DFT results

| Crystal | Symmetry | Theory | Result |
|---|---|---|---|
| indium aluminum nitride In$_{3}$AlN$_{4}$ | Pm, #6 | DFT-PBE | volume of the unit cell 116.4 Å³; number of formula units Z 1 |
| ordered Mg$_{0.5}$Zn$_{0.5}$SiP$_{2}$ | I$\bar{4}$, #82 | DFT-HSE06 | unit cell volume (16 atoms) 319.5 Å³ |
| BaCa$_{2}$RuFe$_{2}$O$_{9}$ | P3m1, #156 | DFT-r2SCAN | cell volume V 175.6 Å³; number of atoms in the cell 15 |
| ordered Na$_{0.5}$Li$_{0.5}$Te | P6$_{3}$/mmc, #194 | DFT-PBEsol | unit cell volume (8 atoms) 219.3 Å³; volume per atom 27.41 Å³ |
| monoclinic tungsten(IV) oxide | P2$_{1}$/c, #14 | r2SCAN+U | unit cell volume (Z = 4) 135.7 Å³ |
| barium lead telluride BaPb$_{3}$Te$_{4}$ | Cmmm, #65 | PET-MAD-S 1.6 (machine-learned potential) | cell volume V (16 atoms) 594.2 Å³ |
| Ag2WS4 | I-42m | DFT-r2SCAN | unit cell volume 357.3 Å³; number of formula units Z 2 |
| MgY$_{2}$SiO$_{6}$ | R$\bar{3}$, #148 | PET-OMat-S (machine-learned potential) | unit cell volume (hexagonal axes, Z = 3) 317.1 Å³; volume per atom 10.57 Å³ |
| Sr$_{5}$GeAs$_{2}$ | P$\bar{1}$, #2 | DFT-HSE06 | conventional cell volume (Z = 2) 538.6 Å³; volume per atom 33.66 Å³ |
| Sr$_{4}$Al$_{2}$TaNbO$_{12}$ | I4/mmm, #139 | DFT-r2SCAN | unit-cell volume 482.5 Å³; number of formula units Z 2; volume per atom 12.06 Å³ |
| α-elemental tin | Fd$\bar{3}$m, #227 | GFN1-xTB (tight binding) | conventional cell volume 275.4 Å³; number of atoms in the cell 8; volume per atom 34.43 Å³ |
| Ga-Al compound Ga$_{3}$Al | P4$_{2}$/mnm, #136 | DFT-r2SCAN | cell volume V 327.5 Å³; number of formula units Z 4 |
| AgGaTe2 | R3m | MS0 | unit-cell volume (hexagonal axes, 12 atoms) 366.4 Å³ |
| Al$_{2}$BiPTe$_{4}$ | P2/m, #10 | DFT-PBEsol | cell volume 207.8 Å³; number of atoms in the cell 8 |
| Cd3(AsO4)2 | R-3m | DFT-r2SCAN | unit-cell volume (hexagonal axes) 507.4 Å³; number of formula units Z 3 |
| AlIn$_{4}$P$_{2}$Sb$_{3}$ | Cm, #8 | PET-OMat-S (machine-learned potential) | cell volume 615.0 Å³; number of formula units Z 2 |